DFT (r2SCAN) run on AcH2F6 (C2/m) finished: net magnetization = 0.11 μB per atom
PET-MAD-S 1.6 (machine-learned potential) run on Ba2SrAl2As4 (C2/m) finished: lowest zone-center optical phonon frequency (negative if imaginary) = 53.04 cm⁻¹